Simulation summary

Pt2SrY [P4/mmm]
functional: DFT (r2SCAN)
bulk resistivity times mean free path along the axis where the product is largest: 13.6 ×10⁻¹⁶ Ω m²

Au3Bi2Ge [Imm2]
functional: DFT (r2SCAN)
bulk resistivity times mean free path along the axis where the product is largest: 18.2 ×10⁻¹⁶ Ω m²